CsHgSbTe3 (space group Cmc21)
functional: r²SCAN+rVV10
energy above hull: 0.0 meV/atom
cohesive energy: 2.48 eV/atom
density: 6.34 g/cm³
formation energy with spin-orbit coupling: -0.511 eV/atom